Task: estimate the PBEsol, harmonic result for sodium silver bismuth sulfide (NaAgBi2S4) (C2).
Answer: mean force constant of Ag by PBEsol 34 N/m